{"formula": "La₂CS", "sg": "R3̄m", "xc": "r2SCAN meta-GGA", "maximum ρλ over the transport axes [×10⁻¹⁶ Ω m²]": 417}